{"formula": "rhombohedral CIn4Cl6O", "sg": "No. 160", "xc": "r2SCAN+D3(BJ)", "unit cell volume (hexagonal axes) [Å³]": 1086, "number of formula units Z": 3}
{"formula": "orthorhombic Sr2PbGe2", "sg": "No. 65", "xc": "DFT-PBEsol", "unit cell volume (Z = 2) [Å³]": 281.1}
{"formula": "monoclinic CdSiGeO5", "sg": "No. 15", "xc": "DFT-r2SCAN", "unit cell volume (32 atoms) [Å³]": 337.9}
{"formula": "BaCdScF7", "sg": "Cmcm", "xc": "DFT-r2SCAN", "unit cell volume (Z = 4) [Å³]": 550.0}
{"formula": "hexagonal PtPd", "sg": "No. 187", "xc": "EAM (force field)", "unit cell volume (Z = 1) [Å³]": 29.76}
{"formula": "monoclinic ordered CaCd0.5Zn0.5O2", "sg": "No. 8", "xc": "MACE-MPA-0 (machine-learned potential)", "unit cell volume (16 atoms) [Å³]": 252.2}
{"formula": "trigonal Sn2Si", "sg": "No. 156", "xc": "DFT-PBE", "unit cell volume (12 atoms) [Å³]": 367.9}
{"formula": "Nb2Pd", "sg": "Fmmm", "xc": "rev-vdW-DF2", "unit cell volume [Å³]": 201.3, "number of atoms in the cell": 12}
{"formula": "monoclinic Hf3Ni2Os3B2", "sg": "No. 10", "xc": "DFT-r2SCAN", "unit cell volume [Å³]": 269.4, "number of formula units Z": 2}
{"formula": "tetragonal Fr2PtH2", "sg": "No. 139", "xc": "MS2", "unit cell volume (Z = 2) [Å³]": 265.8, "volume per atom [Å³]": 26.58}
{"formula": "rhombohedral BaNiAlSi2", "sg": "No. 166", "xc": "DFT-r2SCAN", "unit cell volume (hexagonal axes, Z = 6) [Å³]": 617.7, "volume per atom [Å³]": 20.59}
{"formula": "Lu24Cu23GeO72", "sg": "P-1", "xc": "r2SCAN+U", "unit cell volume [Å³]": 1301, "number of formula units Z": 1}
{"formula": "rhombohedral LaPd2Al", "sg": "No. 166", "xc": "DFT-HSE06", "unit cell volume (hexagonal axes, 12 atoms) [Å³]": 250.5}
{"formula": "rhombohedral Ge2Si3", "sg": "No. 160", "xc": "DFT-PBE", "unit cell volume (hexagonal axes) [Å³]": 649.4, "number of formula units Z": 6}
{"formula": "cubic LiTl3F6", "sg": "No. 225", "xc": "DFT-r2SCAN", "unit cell volume [Å³]": 612.0, "number of atoms in the cell": 40}
{"formula": "tetragonal BaCu2P2", "sg": "No. 129", "xc": "DFT-PBEsol", "unit cell volume (10 atoms) [Å³]": 175.0}
{"formula": "trigonal rubidium hexachlorostannate (Rb2SnCl6)", "sg": "No. 164", "xc": "DFT-PBEsol", "unit cell volume (9 atoms) [Å³]": 260.6}
{"formula": "K2UO4", "sg": "I4/mmm", "xc": "DFT-PBEsol", "unit cell volume [Å³]": 245.6, "number of atoms in the cell": 14}
{"formula": "EuCN2", "sg": "R-3m", "xc": "DFT-PBE", "unit cell volume (hexagonal axes) [Å³]": 201.2, "number of atoms in the cell": 12}
{"formula": "Cr2Br3Cl3", "sg": "R3", "xc": "r2SCAN+U+rVV10", "unit cell volume (hexagonal axes, 24 atoms) [Å³]": 587.5}
{"formula": "trigonal Cd2ZnO3", "sg": "No. 164", "xc": "DFT-PBEsol", "unit cell volume [Å³]": 71.37, "number of formula units Z": 1}
{"formula": "fluorite-type nickel disilicide", "xc": "DFT-PBEsol", "unit cell volume (12 atoms) [Å³]": 156.7}
{"formula": "monoclinic In4Ga2As3Sb3", "sg": "No. 5", "xc": "DFT-r2SCAN", "unit cell volume [Å³]": 709.1, "number of atoms in the cell": 24}
{"formula": "Au2Ag", "sg": "I4/mmm", "xc": "r2SCAN+SOC", "unit cell volume [Å³]": 103.7, "number of atoms in the cell": 6}